formula; symmetry; theory; result
Fe8Li3ZnGe4; I4/mmm; MACE-MPA-0 (machine-learned potential); unit-cell volume (Z = 2) 397.0 Å³
Zn2SnGeP4; I-4; HSE06+D3; "volume of the unit cell 329.9 Å³; number of atoms in the cell 16"